Computed values

| formula | space group | case | functional | calculated direct gap E_g,dir [eV] | hole effective mass (harmonic mean over directions) [m_e] | E_strained − E_unstrained [meV per atom] | σ (uniaxial, tension positive) [GPa] |
|---|---|---|---|---|---|---|---|
| monoclinic C4H7I2NTe2 | Cc, monoclinic | +2.4% uniaxial strain parallel to [001] | HSE06 hybrid DFT | 2.803 | 3.479 | 0.178 | 0.126 |